Simulation summary

| formula | space group | system | functional | remark | surface energy [J m⁻²] | measured |
|---|---|---|---|---|---|---|
| InGe2SbTe5 | P3m1 | (0001) surface | r²SCAN+rVV10 | - | 0.15 | - |
| NSb2Zr6 (20-3) surface | C2/m | - | r2SCAN | - | 1.72 | - |
| AlNNiO (100) surface | P4/nmm | d_slab = 7.1 Å | LDA | doubtful: it includes the strain energy of another functional's geometry | 1.08 | - |
| L12 MnPd3 (100) surface | Pm-3m | - | r2SCAN | - | 1.72 | - |
| LaIr2Ga3 | Cmcm | (110) surface | r2SCAN | - | 1.37 | - |
| C12H6KN4O2S (001) surface | P21/m | terminated by H over H and C | r²SCAN+rVV10 | - | 0.16 | - |
| Gd7TiV7SiO32 | Fmm2 | (010) surface | r2SCAN | - | 0.68 | - |
| Pd | Fm-3m | (110) surface, ending in Pd over Pd | r2SCAN | - | 1.80 | Pd (fcc, Fm-3m): mean surface energy 2.1 J/m² |
| BBrCl4La4 (100) surface | C2/m | d_slab = 8.6 Å | PBEsol+D3(BJ) | doubtful: it includes the strain energy of another functional's geometry | 0.28 | - |
| yttrium antimonide (Y5Sb3) | P63/mcm | (10-10) slab | PBEsol | - | 1.07 | - |
| NiAgCu2Al6 intermetallic | P3m1 | (11-20) slab, d_slab = 8.3 Å | vdW-DF3-opt1 | doubtful: it includes the strain energy of another functional's geometry | 1.21 | - |
| Pb4Sn11MoTe16 | I4/mmm | (021) surface | r²SCAN+rVV10 | - | 0.38 | - |